Computed values

[r2SCAN] Bi2O3 (bismuth(III) oxide) (space group No. 62): cell volume V (20 atoms) = 331.8 Å³
[r2SCAN] ZrReSi (space group No. 129): unit cell volume = 101.3 Å³, number of formula units Z = 2
[r2SCAN] TaV13S26 (space group No. 147): unit-cell volume = 729.6 Å³, number of atoms in the cell = 40
[TPSS] Ba2OsAlO6 (space group No. 225) (remark: not the ground state): unit cell volume = 499.3 Å³, number of atoms in the cell = 40, volume per atom = 12.48 Å³
[PBEsol] NiPd3 (space group No. 221): cell volume (Z = 1) = 54.54 Å³, volume per atom = 13.64 Å³
[rVV10] Hf2TiSSe5 (space group No. 8): unit cell volume (Z = 2) = 436.8 Å³
[r2SCAN] Dy6Co2Al (space group No. 71): conventional cell volume = 870.1 Å³, number of formula units Z = 4
[LDA] Ta3Al (space group Cmcm): cell volume (Z = 4) = 266.1 Å³, volume per atom = 16.63 Å³
[PBE] EuGa2 (space group No. 227): unit-cell volume (Z = 8) = 515.8 Å³, volume per atom = 21.49 Å³
[PBE] Be2YN2Br (space group No. 187): cell volume V = 75.17 Å³, number of atoms in the cell = 6
[MACE-MPA-0 (machine-learned potential)] HfZrTi2O8 (space group No. 5): conventional cell volume = 319.7 Å³, number of formula units Z = 2
[r2SCAN] Pd2GaSn3 (space group No. 54): volume of the conventional unit cell (Z = 4) = 490.3 Å³
[PBEsol] K2TaVO6 (space group No. 123): unit-cell volume (10 atoms) = 118.6 Å³
[r2SCAN] Mn4Fe3Al (space group No. 71): volume of the unit cell = 203.8 Å³, number of atoms in the cell = 16
[r2SCAN0] LaCuOTe (lanthanum copper oxytelluride) (space group No. 129): cell volume V = 163.9 Å³, number of atoms in the cell = 8, volume per atom = 20.49 Å³
[r2SCAN] HfPdZn2 (space group No. 123): unit cell volume (4 atoms) = 64.92 Å³
[PBEsol] In5AlN6 (space group No. 146): cell volume V (hexagonal axes) = 522.6 Å³, number of formula units Z = 3
[r2SCAN] LiGeSbO5 (space group No. 2): volume of the unit cell = 186.9 Å³, number of atoms in the cell = 16
[optPBE-vdW] Zr3Mo3C4 (space group No. 5): unit cell volume = 270.9 Å³, number of formula units Z = 2
[PBEsol] Zr4Te3Se5 (space group No. 6): cell volume V = 317.8 Å³, number of formula units Z = 1, volume per atom = 26.49 Å³
[MACE-MPA-0 (machine-learned potential)] WMoSi4 (space group No. 65): volume of the unit cell = 162.4 Å³, number of formula units Z = 2
[PBE] Cs2SnI6 (cesium hexaiodostannate) (space group No. 225): conventional cell volume (36 atoms) = 1747 Å³, volume per atom = 48.51 Å³
[PBEsol] PtCu5 (space group No. 12): volume of the unit cell = 145.0 Å³, number of formula units Z = 2, volume per atom = 12.09 Å³
[RPBE] zinc-blende mercuric telluride: cell volume V = 305.0 Å³, number of atoms in the cell = 8
[r2SCAN+D3(BJ)-ATM] InGaAs2 (space group P-4m2): cell volume V = 201.9 Å³, number of formula units Z = 2, volume per atom = 25.24 Å³
[PET-MAD-S 1.6 (machine-learned potential)] K2ZnF4 (space group I4/mmm): volume of the unit cell (14 atoms) = 213.6 Å³
[r2SCAN-L] Sc2SbAs (space group R-3m): unit cell volume (hexagonal axes, 12 atoms) = 273.5 Å³, volume per atom = 22.79 Å³
[r2SCAN+rVV10] Sb7Te (space group No. 166): unit cell volume (hexagonal axes) = 1447 Å³, number of formula units Z = 6
[MACE-MPA-0 (machine-learned potential)] LiYSTe (space group P3m1): volume of the unit cell (4 atoms) = 109.6 Å³
[revPBE] Mg6SeSTe4 (space group No. 12): unit cell volume = 605.0 Å³, number of atoms in the cell = 24, volume per atom = 25.21 Å³
[PBE] Y4HfZrSi2O14 (space group No. 8): unit cell volume = 654.9 Å³, number of formula units Z = 2
[PET-OMat-S (machine-learned potential)] Ti6AlInC2 (space group No. 51): unit-cell volume = 298.8 Å³, number of formula units Z = 2